Calculated properties

Formula  Space group  Method  Result
hexagonal Sr3ZnGe3Si2  P-62m, no. 189  r2SCAN  V/N 24.3 Å³ per atom
cubic CuI(110)/BaSnO3(110) interface  -  r2SCAN+rVV10 with HSE06 band edges  VBO (CuI − BaSnO3) 2.37 eV; CBO (CuI − BaSnO3) 2.34 eV
monoclinic NaLi3ZnTeO6  C2, no. 5  HSE06  calculated band gap 4.66 eV
hexagonal SiGe  P-6m2, no. 187  GFN1-xTB (tight binding)  lowest optical phonon frequency at Γ (imaginary shown as negative) 49.57 cm⁻¹